DFT results

Calculations on LiYH₄ (I4₁/a, tetragonal) with DFT (r2SCAN) yield a cell volume V of 261.4 Å³, a number of atoms in the cell of 24 and a volume per atom of 10.89 Å³.